Calculated properties

Compound, Symmetry, Theory, Result
LuBiAl2O6, R3, GGA-PBE, unit cell volume (hexagonal axes) 326.2 Å³; number of formula units Z 3; volume per atom 10.87 Å³
ScNbO4, P-4m2, r²SCAN, volume of the conventional unit cell (Z = 1) 63.55 Å³
SnGe2, C2221, GGA-PBEsol, volume of the conventional unit cell 562.5 Å³; number of formula units Z 8; volume per atom 23.44 Å³
Sn2Ta2O7, I4_1md, r²SCAN, unit cell volume (Z = 4) 609.0 Å³
Sr3Sn4, Immm, r²SCAN, unit cell volume 481.7 Å³; number of atoms in the cell 14; volume per atom 34.41 Å³
HfTaS2Se2, C2/m, rev-vdW-DF2, unit cell volume (12 atoms) 263.4 Å³
La7Ag8IrO16, R-3m, B3LYP, volume of the conventional unit cell (hexagonal axes) 1841 Å³; number of formula units Z 3
ScAlCO, P3m1, r²SCAN, volume of the unit cell 46.48 Å³; number of atoms in the cell 4; volume per atom 11.62 Å³
FeB-type TiSi, -, r²SCAN, volume of the unit cell 117.9 Å³; number of formula units Z 4; volume per atom 14.74 Å³
HgSb2SeSCl2, Cm, GGA-PBEsol, conventional cell volume 373.5 Å³; number of formula units Z 2; volume per atom 26.68 Å³
PbRu2S6, P-31m, r2SCAN+SOC, volume of the unit cell 169.3 Å³; number of atoms in the cell 9; volume per atom 18.82 Å³
orthorhombic tridymite (SiO2), C222_1, GGA-PBE, volume of the conventional unit cell 377.1 Å³; number of formula units Z 8
TiAg2, P6/mmm, r²SCAN, cell volume 50.93 Å³; number of atoms in the cell 3; volume per atom 16.98 Å³
Ga8Te3Se3S2, Pm, r2SCAN+D3(BJ), unit cell volume 414.8 Å³; number of formula units Z 1
Zn2TeSe, I-42d, HSE06+D3, unit cell volume 395.8 Å³; number of formula units Z 4
Sr2NiO2F2, I4/mmm, MACE-MPA-0 (machine-learned potential), volume of the unit cell (Z = 2) 212.2 Å³
CsC8Te, P-1, r²SCAN, cell volume V 403.2 Å³; number of atoms in the cell 20
Ba4LaO5, I4, r2SCAN+rVV10, volume of the unit cell 399.4 Å³; number of atoms in the cell 20
AlNbO4, F-43m, MACE-MPA-0 (machine-learned potential), unit-cell volume (Z = 4) 585.5 Å³; volume per atom 24.40 Å³
HfO2, Pca21, GGA-PBEsol, conventional cell volume 132.2 Å³; number of atoms in the cell 12
RhTaO4, I4_1md, LDA, unit-cell volume (Z = 4) 261.2 Å³
A-type Pr2O3, P-3m1, r²SCAN, volume of the conventional unit cell (Z = 1) 79.60 Å³; volume per atom 15.92 Å³
CaBiO2I, Cmcm, r²SCAN, volume of the unit cell (Z = 4) 434.6 Å³
HgHfTiAg, Cmm2, GGA-PBEsol, volume of the unit cell 149.5 Å³; number of formula units Z 2; volume per atom 18.69 Å³